DFT results

Formula & Space group & Method & Remark & Result \\
\hline
Co8Cu6FeRu & Fmmm & SOGGA & another spin order may be lower & total magnetic moment 16.82 μB per formula unit \\
CrS & P63/mmc & DFT-LDA & - & magnetic moment 0.00 μB/formula unit \\